Computed values

r²SCAN+U run on La2CoFeO6 (R-3), at 300 K finished: median phonon mean free path for heat conduction = 5.8 nm, median group velocity of heat-carrying phonons = 2.7 km/s, median phonon scattering time for heat-carrying modes = 2.7 ps
r2SCAN run on α-CdCrO4, evaluated at temperature T = 600 K finished: median phonon mean free path for heat conduction = 12 nm, median group velocity of heat-carrying phonons = 2.3 km/s, median phonon scattering time for heat-carrying modes = 4.3 ps